Simulation summary

tetragonal LuAlH5F (I4mm) by DFT (r2SCAN) => unit cell volume (Z = 2) 215.2 Å³, volume per atom 13.45 Å³
orthorhombic Ba2Mg2SiGe (Pmc21) by DFT-LDA => unit cell volume 312.0 Å³, number of atoms in the cell 12
CdZn2TeSe2 (Cmc21) by r²SCAN+rVV10 => volume of the unit cell 625.0 Å³, number of atoms in the cell 24
Na2SrRu12O24 (I4/m) by DFT (r2SCAN) => unit cell volume (78 atoms) 829.9 Å³, volume per atom 10.64 Å³